DFT results

| Compound | Space group | Theory | Remark | Result |
|---|---|---|---|---|
| ZrMnAl | Cmcm, #63 | r2SCAN | - | unit cell volume 413.8 Å³; number of formula units Z 8 |
| Li5NCl2 | R-3m | optB86b-vdW | - | unit cell volume (hexagonal axes) 324.5 Å³; number of atoms in the cell 24 |
| SrIrGe2 | R-3m | PET-OMAD-S (machine-learned potential) | - | unit cell volume (hexagonal axes, Z = 3) 248.1 Å³ |
| MoP | P-6m2 | r2SCAN | - | unit cell volume (Z = 1) 28.94 Å³ |
| lanthanum scandate | P3m1, #156 | MACE-MPA-0+D3(BJ) (machine-learned potential) | - | unit cell volume (5 atoms) 69.29 Å³; volume per atom 13.86 Å³ |
| MoAl5 | R-3c, #167 | PET-OMAD-S (machine-learned potential) | - | unit cell volume (hexagonal axes, 36 atoms) 546.0 Å³ |
| LiS | Fmmm | MACE-MPA-0 (machine-learned potential) | doubtful: it relaxed to a cell whose proportions differ from the given one's by over 8% | unit cell volume (16 atoms) 335.9 Å³ |
| Ag2MgS2 | P21/c, #14 | PET-OMAD-S (machine-learned potential) | - | unit cell volume 191.5 Å³; number of atoms in the cell 10; volume per atom 19.15 Å³ |
| Zr5CuSn3 | P63/mcm | PBEsol | - | unit cell volume 368.0 Å³; number of formula units Z 2 |
| YRhTe | F-43m, #216 | SevenNet-0 (machine-learned potential) | - | unit cell volume 280.9 Å³; number of atoms in the cell 12; volume per atom 23.40 Å³ |
| Bi2SnTe4 | R-3m, #166 | optB86b-vdW | - | unit cell volume (hexagonal axes) 707.3 Å³; number of formula units Z 3 |
| silver gallium selenide | P42/m, #84 | SevenNet-0 (machine-learned potential) | - | unit cell volume (8 atoms) 281.6 Å³; volume per atom 35.20 Å³ |
| InGeF5 | Immm | r2SCAN | - | unit cell volume 230.0 Å³; number of formula units Z 2 |
| Sc4RhCu2In | R-3m, #166 | r2SCAN | - | unit cell volume (hexagonal axes) 438.2 Å³; number of atoms in the cell 24 |
| ZnInF3 | Pm-3m, #221 | r2SCAN | - | unit cell volume (Z = 1) 69.75 Å³ |
| PtAu | R-3m, #166 | PET-MAD-S 1.6 (machine-learned potential) | - | unit cell volume (hexagonal axes) 97.91 Å³; number of atoms in the cell 6 |
| Pb4SnSe5 | I4/mmm, #139 | PET-OMAD-S (machine-learned potential) | - | unit cell volume 560.8 Å³; number of formula units Z 2 |
| potassium hexafluorozirconate | P-62m, #189 | r2SCAN | - | unit cell volume 124.1 Å³; number of atoms in the cell 9; volume per atom 13.79 Å³ |
| Cs4NpO5 | I4, #79 | r²SCAN+rVV10 | - | unit cell volume (Z = 2) 463.0 Å³ |
| NbWMo4 | Cmm2, #35 | r2SCAN | - | unit cell volume (Z = 2) 192.3 Å³; volume per atom 16.03 Å³ |
| AlCu | R-3m | PBEsol | - | unit cell volume (hexagonal axes, 6 atoms) 80.43 Å³ |
| Ni2CoSiS4 | C2 | r2SCAN | - | unit cell volume 268.8 Å³; number of formula units Z 2 |
| WTaS3Se | P3m1 | PBE+D3(BJ) | - | unit cell volume (Z = 1) 112.0 Å³ |
| Au5GaP | P4/mmm | HSEsol | - | unit cell volume (Z = 1) 120.7 Å³ |
| Cs3TiTe3 | C2/m | r²SCAN+rVV10 | - | unit cell volume 1248 Å³; number of formula units Z 4 |
| Pu2Ir3Al | R-3m, #166 | r2SCAN | - | unit cell volume (hexagonal axes) 320.6 Å³; number of formula units Z 3 |
| KCoSe2 | R3m | HSE06 | - | unit cell volume (hexagonal axes, 12 atoms) 254.7 Å³ |
| RbY2F7 | Cmmm, #65 | r2SCAN | - | unit cell volume 344.6 Å³; number of atoms in the cell 20 |
| Y4Al3GaO12 | P-1, #2 | MACE-MPA-0 (machine-learned potential) | - | unit cell volume 214.5 Å³; number of formula units Z 1 |
| LaAu2Sn2 | P4/nmm | r2SCAN | - | unit cell volume (10 atoms) 245.3 Å³ |
| Ti2TaAlIr4Ru8 | Fmm2 | MACE-MPA-0 (machine-learned potential) | - | unit cell volume (Z = 4) 933.1 Å³; volume per atom 14.58 Å³ |
| CoIr7 | Fm-3m, #225 | HISS | - | unit cell volume (Z = 4) 439.5 Å³ |